First-principles data

Compound  Space group  System  Functional  Remark  Result  experiment
tetragonal Cs₅IBr₄  I4/mmm  -  r²SCAN+rVV10  -  energy above the convex hull 51 meV per atom; cohesive energy 3.08 eV atom⁻¹; ρ_calc 3.75 g/cc; formation energy per atom including spin-orbit coupling -1.953 eV atom⁻¹  -
orthorhombic Mg₄Se₃S  Pmn2₁  fluorine on the sulfur site (F_S), in the growth limit that most favours this defect  r²SCAN+rVV10 with HSE06 band edges  -  energy of defect formation with the Fermi level at the gap centre 0.84 eV  -
tetragonal Cu₃Sb (copper(I) antimonide)  P4/nmm  -  r²SCAN  -  magnetic moment 0.00 μ_B/atom  -
TlAlF6  R-3  -  LDA  -  electron band mass 0.65 m0  -
amorphous Zr73Si27  -  -  r²SCAN  a learned potential made the glass  ρ (Kubo-Greenwood, 300 K) 178 micro-ohm cm  -
hexagonal MnAl₅  P-62m  -  RPA@PBEsol  doubtful: it includes the strain energy of another functional's geometry  ΔH_f -0.12 eV atom⁻¹  -
Ni(111)/layered boron nitride-structured BN(0001)  -  -  r²SCAN+rVV10  this method failed its lab check  ideal work of separation (W_sep) 0.51 J m⁻²; effective work of adhesion min(W_sep, 2γ_metal) 0.51 J m⁻²; angle of contact 143 °  Ni on BN (cubic): work of adhesion = 0.465 J/m² (polycrystal, liquid metal, high pressure high temperature contact, from solidified droplets, wetting angle)
TiMnRuSn  F-43m  Co substituting for Mn, 1 in 8  r²SCAN  -  density of states within about 0.4 eV of the Fermi energy 0.578 states/eV per atom; degree of spin polarisation around E_F -63.64 %; total spin moment per cell 8.519 μB; highest spin magnetic moment among all atomic sites 3.607 μB  -
monoclinic Lu₅Bi₃S₁₂  P2₁/m  -  r²SCAN+rVV10  -  Fröhlich polaron coupling constant α_e of conduction-band electrons 1.90; binding energy of the large electron polaron 59.0 meV; Fröhlich hole–LO-phonon coupling constant α 2.28; large hole polaron binding energy 71.9 meV; static relative permittivity ε_s entering the polaron model 21.8  -
cubic Rb₂TlRhBr₆  Fm-3m  -  r²SCAN+rVV10  -  energy above the convex hull 41 meV per atom; cohesive energy 3.06 eV atom⁻¹; ρ_calc 4.81 g/cc; formation energy per atom including spin-orbit coupling -1.174 eV atom⁻¹  -
orthorhombic NaCuHg₂F₈  Cmmm  -  r²SCAN  -  first-neighbor distance r(Cu–F) 1.90 Å; first-neighbor distance r(Na–F) 2.16 Å; first-neighbor distance r(Hg–F) 2.25 Å  -
BaSrCu2  P63mc  -  r²SCAN+rVV10  -  elastic stiffness constant C11 48.7 GPa; elastic stiffness constant C12 20.3 GPa; elastic stiffness constant C13 10.7 GPa; elastic stiffness constant C33 31.7 GPa; elastic stiffness constant C44 5.0 GPa  -